Simulation summary

## ZrSc₃C₂S₂ (P3m1)
DFT-r2SCAN results
visible transmittance T_vis at a film thickness of 10 nm: 33 %
energy width ΔE of the hyperbolic window: 0.29 eV
mean imaginary dielectric constant ε₂ due to interband transitions at wavelengths of 800 to 2500 nm: 2.6

## Ag₃GeF₆ (Pnnm)
DFT-r2SCAN results
visible transmittance T_vis at a film thickness of 10 nm: 91 %
energy width ΔE of the hyperbolic window: 0.33 eV
mean imaginary dielectric constant ε₂ due to interband transitions at wavelengths of 800 to 2500 nm: 0.02

## AcReH9 (P63/mmc)
DFT-r2SCAN results
visible transmittance T_vis at a film thickness of 10 nm: 62 %
energy width ΔE of the hyperbolic window: 1.05 eV
mean imaginary dielectric constant ε₂ due to interband transitions at wavelengths of 800 to 2500 nm: 3.1

## Ca2AgZn (Amm2)
DFT-r2SCAN results
visible transmittance T_vis at a film thickness of 10 nm: 45 %
energy width ΔE of the hyperbolic window: 0.00 eV
mean imaginary dielectric constant ε₂ due to interband transitions at wavelengths of 800 to 2500 nm: 32